At the r2SCAN meta-GGA level, YScAgIn (space group F-43m) shows a CIELAB lightness L* of 71, a redness (a*) of 3, a b* (CIELAB color) of 3 and a chroma in the CIE L*a*b* colour space of 4. According to r2SCAN meta-GGA, YAlGe (space group Cmcm, orthorhombic) has an electron occupation of the 4p subshell per germanium atom of 3.0 and an occupied Ge 4p band centre relative to E_F of -2.95 eV. At the r2SCAN meta-GGA level, Ti5Fe4Ga (space group P4/mmm, tetragonal) shows a mean Bader charge on titanium atoms of 1.20 e, a mean Bader charge on iron atoms of -1.23 e and a mean Bader charge on gallium atoms of -1.07 e. According to r2SCAN meta-GGA, InTaF6 (space group Fm-3m, cubic) has an energy above the convex hull of 27 meV atom⁻¹, a crystal binding energy relative to isolated atoms of 5.06 eV per atom, a calculated density of 3.31 g cm⁻³ and a formation energy E_f calculated with spin–orbit coupling (SOC) of -3.100 eV per atom. At the r2SCAN+rVV10 level, MgWMo2Se6 (space group P-1) shows a maximum on-site magnetic moment of 0.51 μB, a μ_0M of 0.00 T and a min(E_non-FM) − E_FM of -3 meV per magnetic atom. According to r2SCAN meta-GGA, a (201)-oriented Ba2Te7O16 surface (space group C2, monoclinic) has a surface energy per unit area of 0.40 J m-2. At the vdW-DF-cx level, AlBNP (space group P3m1, trigonal) (P = 20 GPa) shows a calculated lowest direct bandgap of 1.737 eV. At the r2SCAN meta-GGA level, KB21H18 (space group C2, monoclinic) shows a m_e* (15° from c*) of 1.4 m_0 and an effective electron mass in the b direction of 24 m_0.